DFT results

r2SCAN run on lithium orthogermanate (Cmcm, no. 63) finished: volume of the unit cell (Z = 4) = 342.0 Å³
r²SCAN+rVV10 run on bismuth tin sulfide BiSn4S5 (I4, no. 79) finished: volume of the unit cell (20 atoms) = 497.0 Å³
mBEEF run on ScNiGa5 intermetallic (P4/mmm, no. 123) finished: volume of the unit cell = 112.2 Å³, number of formula units Z = 1
r2SCAN run on Pd3Al2Sn3 intermetallic (R-3m, no. 166) finished: volume of the unit cell (hexagonal axes, 24 atoms) = 446.1 Å³